With DFT-r2SCAN, we obtain for IrAs3O9 (space group C2/c) a volume of the unit cell (52 atoms) of 720.7 Å³.
With SCAN, we obtain for ordered ScIn0.5Al0.5O3 (space group R3, no. 146) a unit cell volume (hexagonal axes, 30 atoms) of 330.2 Å³ and a volume per atom of 11.01 Å³.